Computed values

formula, space group, functional, total spin moment [μB/formula unit]
L12 Ni3Fe, Pm-3m, DFT-PBE, 4.77